First-principles data

We ran r2SCAN meta-GGA on zirconium platinum antimonide (Zr2Pt9Sb) in P4/mmm, no. 123 and found that its orbital-resolved DOS at EF for Zr 4d (eV⁻¹ per Zr atom) is 0.20, its orbital-resolved DOS at EF for Pt 5d (eV⁻¹ per Pt atom) is 0.22, its orbital-resolved DOS at EF for Sb 5s (eV⁻¹ per Sb atom) is 0.043 and its orbital-resolved DOS at EF for Sb 5p (eV⁻¹ per Sb atom) is 0.87.